1. Mg$_{3}$CoO$_{4}$ (space group Pm$\bar{3}$m): r2SCAN+U cell volume V (8 atoms) 75.12 Å³
2. Ca$_{3}$Pd$_{2}$ (space group R$\bar{3}$): BEEF-vdW cell volume V (hexagonal axes) 1215 Å³, number of formula units Z 9
3. RbCmS$_{4}$ (space group P4/nbm): r2SCAN+rVV10 cell volume V 295.4 Å³, number of atoms in the cell 12, volume per atom 24.62 Å³
4. Mg2InTaO6 (space group R3): r2SCAN+rVV10 cell volume V (hexagonal axes) 333.6 Å³, number of atoms in the cell 30, volume per atom 11.12 Å³
5. RhPt$_{2}$Cu$_{5}$ (space group I4/mmm): MACE-MPA-0 (machine-learned potential) cell volume V (16 atoms) 212.8 Å³
6. ThMn4As4 (space group P2/m): DFT (r2SCAN) cell volume V (9 atoms) 212.8 Å³
7. mercuric selenide (HgSe) (space group C2): SCAN+rVV10 cell volume V (Z = 6) 323.7 Å³
8. SnV$_{4}$Te$_{8}$ (space group F$\bar{4}$3m): r2SCAN+rVV10 cell volume V 1440 Å³, number of formula units Z 4